Computed values

Q: What does PET-OMAD, anharmonic (SCPH), on a structure that the potential relaxed and DFT didn't give for In2Te3 (space group Cc) (temperature: 600)?
A: The lowest static phonon frequency in the supercell at 600 K (SCPH, machine-learned potential) is 20 cm^-1, the static ω of the softest cell-doubling phonon (T = 600 K, SCPH, ML potential) is 21 cm^-1, the lowest static optical phonon frequency at Γ (SCPH, ML potential, 600 K) is 29 cm^-1, the lowest static optical phonon frequency at Γ, if that mode is polar (SCPH, ML potential, 600 K) is 29 cm^-1, the σ^A(600 K) from SCPH using an ML potential is 0.35 and the mean atomic volume at 600 K by SCPH with a machine-learned force field (MLFF) is 35.42 Å3/atom.